According to hybrid DFT (HSE06), the hydrogen-nitrogen pair (H(i)–N(O)) in zircon-type hafnium(IV) silicate (remark: N_O–H_i(+6) may not be converged; the host may rearrange around N_O–H_i(+6)) has a metastable transition level above valence band (+6/+5) of 0.93 eV and a metastable transition level below conduction band (+6/+5) of 6.31 eV.
At the hybrid DFT (HSE06) level, the strontium-indium pair (SrHf–InHf) in monoclinic hafnium(IV) oxide (P21/c) shows a metastable transition level above valence band (-2/-3) of 1.67 eV and a metastable transition level below conduction band (-2/-3) of 4.01 eV.